DFT results

Crystal, Symmetry, Functional, Result
monoclinic TiVSiGe, Cm, PET-OMat-S (machine-learned potential), volume of the unit cell 236.5 Å³; number of formula units Z 4
orthorhombic MoRuP, Pnma, r2SCAN meta-GGA, volume of the unit cell 161.9 Å³; number of atoms in the cell 12